{"compound": "vacancy-ordered double perovskite Cs2PdBr6", "space_group": "Fm-3m", "method": "DFT (r2SCAN)", "conventional cell volume (Z = 4) [Å³]": 1248}
{"compound": "InGaB2N4", "space_group": "P3m1", "method": "MACE-MPA-0 (machine-learned potential)", "cell volume [Å³]": 75.05, "number of formula units Z": 1}
{"compound": "CaSn2Se3", "space_group": "P-3m1", "method": "PET-MAD-S 1.6 (machine-learned potential)", "unit-cell volume [Å³]": 163.7, "number of atoms in the cell": 6}
{"compound": "CrB4", "space_group": "Pnnm", "method": "PET-OMat-S (machine-learned potential)", "unit cell volume [Å³]": 73.78, "number of atoms in the cell": 10}
{"compound": "Hg4TeS3", "space_group": "P-43m", "method": "DFT (r2SCAN)", "unit cell volume [Å³]": 227.0, "number of atoms in the cell": 8}
{"compound": "rock-salt CdO", "method": "PBE+D4", "unit-cell volume [Å³]": 106.6, "number of formula units Z": 4}
{"compound": "Cs2ThBrCl4I", "space_group": "I4mm", "method": "DFT (r2SCAN)", "volume of the conventional unit cell (18 atoms) [Å³]": 706.3}
{"compound": "Fe3Pt2", "space_group": "I4/mmm", "method": "DFT (r2SCAN)", "volume of the unit cell [Å³]": 136.4, "number of atoms in the cell": 10}
{"compound": "CuZnScSe3", "space_group": "Cm", "method": "DFT-PBEsol", "unit cell volume (24 atoms) [Å³]": 553.7}
{"compound": "zinc-blende GaP", "space_group": "F-43m", "method": "RPBE", "cell volume V [Å³]": 174.6, "number of atoms in the cell": 8}
{"compound": "CsSrBrCl2", "space_group": "P4/mmm", "method": "PET-MAD-S 1.6 (machine-learned potential)", "conventional cell volume [Å³]": 192.1, "number of atoms in the cell": 5}
{"compound": "MgHg3S4", "space_group": "P-43m", "method": "DFT (r2SCAN)", "unit-cell volume [Å³]": 201.1, "number of formula units Z": 1}
{"compound": "WZrGe2", "space_group": "P-6m2", "method": "DFT (LDA)", "volume of the conventional unit cell [Å³]": 66.76, "number of atoms in the cell": 4, "volume per atom [Å³]": 16.69}
{"compound": "YSc2In2N5", "space_group": "I4/mmm", "method": "DFT-PBEsol", "cell volume V [Å³]": 249.2, "number of formula units Z": 2}
{"compound": "CdHg2Zn2Te5", "space_group": "R3m", "method": "PET-OMAD-S (machine-learned potential)", "unit-cell volume (hexagonal axes) [Å³]": 955.8, "number of formula units Z": 3, "volume per atom [Å³]": 31.86}
{"compound": "C7H11O15S2Sc3", "space_group": "P-1", "method": "r2SCAN+rVV10", "unit cell volume [Å³]": 776.7, "number of atoms in the cell": 76}
{"compound": "Sr2CaWO6", "space_group": "C2/m", "method": "DFT (r2SCAN)", "unit-cell volume [Å³]": 277.6, "number of atoms in the cell": 20}
{"compound": "Y2PtCu", "space_group": "Pmn21", "method": "DFT (r2SCAN)", "volume of the conventional unit cell [Å³]": 174.6, "number of atoms in the cell": 8}
{"compound": "LiPtGa2", "space_group": "Fm-3m", "method": "DFT (r2SCAN)", "volume of the conventional unit cell (16 atoms) [Å³]": 227.4}
{"compound": "CoRhCl6", "space_group": "C2", "method": "r2SCAN+U", "conventional cell volume (Z = 2) [Å³]": 371.8}
{"compound": "CaAgMgSi2", "space_group": "I-4m2", "method": "rev-vdW-DF2", "conventional cell volume [Å³]": 197.3, "number of formula units Z": 2}
{"compound": "MnScSb2", "space_group": "P-3m1", "method": "DFT-PBEsol", "unit cell volume [Å³]": 86.44, "number of formula units Z": 1, "volume per atom [Å³]": 21.61}
{"compound": "LaAu7O12", "space_group": "Im-3", "method": "MACE-MPA-0 (machine-learned potential)", "volume of the unit cell [Å³]": 521.0, "number of atoms in the cell": 40}
{"compound": "Te", "space_group": "Pm-3m", "method": "DFT (LDA)", "unit-cell volume (1 atom) [Å³]": 30.69}
{"compound": "Zn7S4Se3", "space_group": "R3m", "method": "Stillinger-Weber (force field)", "unit-cell volume (hexagonal axes, Z = 3) [Å³]": 887.7}
{"compound": "C10H6Cl2AuI4N2", "space_group": "P-1", "method": "r2SCAN+D3(BJ)", "unit cell volume [Å³]": 445.0, "number of formula units Z": 1}
{"compound": "Zn2SeTe", "space_group": "R3m", "method": "DFT-PBEsol", "unit cell volume (hexagonal axes) [Å³]": 301.3, "number of formula units Z": 3}
{"compound": "Cs3As", "space_group": "Fm-3m", "method": "DFT (r2SCAN)", "unit cell volume (16 atoms) [Å³]": 692.8}
{"compound": "BiCuOSe", "space_group": "P4/nmm", "method": "vdW-DF3-opt2", "cell volume V (Z = 2) [Å³]": 138.9, "volume per atom [Å³]": 17.36}
{"compound": "Y4C5", "space_group": "Pmc21", "method": "DFT (r2SCAN)", "cell volume (18 atoms) [Å³]": 289.6}
{"compound": "Ga2AlN2Sb", "space_group": "P3m1", "method": "MACE-MPA-0 (machine-learned potential)", "cell volume V (Z = 1) [Å³]": 99.14}
{"compound": "CoPtSi4", "space_group": "R-3m", "method": "DFT (r2SCAN)", "cell volume V (hexagonal axes, Z = 3) [Å³]": 254.2}